At the a photodiode's simulation (drift-diffusion, with HSE06's gap and AMSET on r2SCAN's bands) level, 24R-SiC (remark: for evenly absorbed light, since the calculation absorbs none) shows a photodiode f<sub>3dB</sub> of 14.32 GHz and a photocurrent density at saturation of 2528.7 A/cm².
At the a photodiode's simulation (drift-diffusion, with HSE06's gap and carriers and r2SCAN+rVV10's spectrum) level, PdTeI<sub>2</sub> (P-1, triclinic) shows a photodiode f<sub>3dB</sub> of 7.98 GHz, a bandwidth-efficiency product (BEP) of 7.98 GHz and a photocurrent density at saturation of 2754.6 A/cm².